DFT results

Al2Te5 [C2/m, #12], interstitial hydrogen, in the growth limit that most favours this defect by r2SCAN+rVV10 with HSE06 band edges -> formation energy with Fermi level in mid gap 1.20 eV
CdMg2O3 [P-3m1, #164], substitutional fluorine impurity at the oxygen site, 1b site (0, 0, 0.5), under growth conditions most favorable to the defect by r2SCAN with HSE06 band edges (remark: further charges may be stable) -> formation energy with Fermi level in mid gap -0.28 eV
SrSnO3 [Cmcm], La on Sr's site, in the growth that favours it most by r2SCAN with HSE06 band edges -> formation energy with Fermi level in mid gap -0.66 eV
CdMg2SeS2 [Cmc2_1, #36], sulfur vacancy, in the growth limit that most favours this defect by r2SCAN+rVV10 with HSE06 band edges (remark: further charges may be stable) -> formation energy with Fermi level in mid gap 2.06 eV
Hf3O3N2 [Cm], N vacancy, site 2a at 0.16 0 0.51, in the growth that favours it most by r2SCAN with HSE06 band edges (remark: further charges may be stable) -> formation energy with Fermi level in mid gap 1.61 eV
LaPS4 [I41/acd], Mg on La's site, site 8a at 0 0.25 0.38, in the growth that favours it most by r2SCAN+rVV10 with HSE06 band edges -> formation energy with Fermi level in mid gap 0.72 eV
3R-tungsten disulfide [R3m, #160], substitutional tantalum impurity at the tungsten site, in the growth limit that most favours this defect by r2SCAN+rVV10 with HSE06 band edges -> formation energy with Fermi level in mid gap -0.70 eV
cubic cesium potassium antimonide, antimony vacancy, in the growth limit that most favours this defect by r2SCAN+rVV10 with HSE06 band edges -> formation energy with Fermi level in mid gap 0.94 eV
platinum disulfide [R-3m, #166], sulfur vacancy, in the growth limit that most favours this defect by r2SCAN+rVV10 with HSE06 band edges (remark: further charges may be stable) -> formation energy with Fermi level in mid gap 1.92 eV
sodium triselenide [Pnma, #62], substitutional fluorine impurity at the selenium site, 4c site (0.25, 0.25, 0.84), most favorable growth conditions for this defect by r2SCAN with HSE06 band edges -> formation energy with Fermi level in mid gap 1.36 eV
La4Bi2O9 [P1], interstitial O, in the growth that favours it most by r2SCAN with HSE06 band edges (remark: further charges may be stable) -> formation energy with Fermi level in mid gap -1.15 eV
Ba(N3)2 [P21/m], S on N's site, site 2e at 0.78 0.25 0.58, in equilibrium with the phases into which the crystal would decompose by r2SCAN with HSE06 band edges (remark: further charges may be stable) -> formation energy with Fermi level in mid gap 3.59 eV
Sr2(CN2)Cl2 [C2/m], N vacancy, in the growth that favours it most by r2SCAN with HSE06 band edges -> formation energy with Fermi level in mid gap 0.52 eV
NASICON-type NaHf2As3O12, substitutional molybdenum impurity at the arsenic site, in the growth limit that most favours this defect by r2SCAN with HSE06 band edges -> formation energy with Fermi level in mid gap 0.25 eV
Cd2OSe [I-42d, #122], cadmium vacancy, in the growth limit that most favours this defect by r2SCAN with HSE06 band edges (remark: further charges may be stable) -> formation energy with Fermi level in mid gap 1.52 eV
chalcopyrite SnMgSb2, substitutional carbon impurity at the antimony site, in the growth limit that most favours this defect by r2SCAN+rVV10 with HSE06 band edges -> formation energy with Fermi level in mid gap 2.75 eV
InZnGeAs3 [Cm, #8], antisite germanium on the indium sublattice, in the growth limit that most favours this defect by r2SCAN+rVV10 with HSE06 band edges -> formation energy with Fermi level in mid gap 0.10 eV
triclinic WO3 [P-1], interstitial Cu, in the growth that favours it most by r2SCAN with HSE06 band edges (remark: further charges may be stable) -> formation energy with Fermi level in mid gap -0.89 eV
GaInBa2O5 [Imma, #74], substitutional silicon impurity at the gallium site, in the growth limit that most favours this defect by r2SCAN with HSE06 band edges -> formation energy with Fermi level in mid gap 0.01 eV
Er2MgSe4 [Fd-3m], Er on Mg's site, in the growth that favours it most by r2SCAN+rVV10 with HSE06 band edges -> formation energy with Fermi level in mid gap -0.15 eV
Ag2SnGeS4 [Pmn21], N on S's site, site 2a at 0 0.66 0.61, in the growth that favours it most by r2SCAN with HSE06 band edges -> formation energy with Fermi level in mid gap 2.24 eV
Ba2CaB2O6 [C2/m, #12], substitutional silicon impurity at the boron site, in the growth limit that most favours this defect by r2SCAN with HSE06 band edges -> formation energy with Fermi level in mid gap 1.61 eV
molybdenum sulfide selenide [P-3m1, #164], molybdenum vacancy, in the growth limit that most favours this defect by r2SCAN+rVV10 with HSE06 band edges (remark: further charges may be stable) -> formation energy with Fermi level in mid gap 3.78 eV
Cu2CdGeTe2S2 [C2], N on Te's site, in the growth that favours it most by r2SCAN with HSE06 band edges -> formation energy with Fermi level in mid gap 3.00 eV
wurtzite GaN [P63mc], Ni on Ga's site, in the growth that favours it most by r2SCAN with HSE06 band edges (remark: further charges may be stable) -> formation energy with Fermi level in mid gap 3.26 eV
LaCO [C2/m, #12], substitutional fluorine impurity at the oxygen site, in the growth limit that most favours this defect by r2SCAN with HSE06 band edges (remark: further charges may be stable) -> formation energy with Fermi level in mid gap -1.10 eV
gallium vanadate [Cmcm, #63], substitutional magnesium impurity at the gallium site, in the growth limit that most favours this defect by r2SCAN with HSE06 band edges (remark: further charges may be stable) -> formation energy with Fermi level in mid gap 0.47 eV
Be2SnGeP4 [I-4], Sn on Ge's site, in the growth that favours it most by r2SCAN with HSE06 band edges -> formation energy with Fermi level in mid gap 0.02 eV
V2O9Se2 [P2_1/c, #14], interstitial hydrogen, in the growth limit that most favours this defect by r2SCAN+rVV10 with HSE06 band edges (remark: further charges may be stable) -> formation energy with Fermi level in mid gap -0.25 eV
Ca4Nb2O9 [P21/c], interstitial O, in the growth that favours it most by r2SCAN with HSE06 band edges (remark: further charges may be stable) -> formation energy with Fermi level in mid gap 2.05 eV
RhPSe [P213], P vacancy, in the growth that favours it most by r2SCAN with HSE06 band edges (remark: further charges may be stable) -> formation energy with Fermi level in mid gap 2.33 eV
Ge3Si13 [P1], Ge vacancy, site 1a at 0.5 0.82 0.06, in the growth that favours it most by r2SCAN with HSE06 band edges (remark: further charges may be stable) -> formation energy with Fermi level in mid gap 3.68 eV